Li₄NiFeO₆ [C2, #5] was studied in r2SCAN+U, where its formation energy equals -1.72 eV/atom.
EuPd₂P₂ [I4/mmm, #139] was studied in r2SCAN, where its formation energy equals -0.98 eV/atom.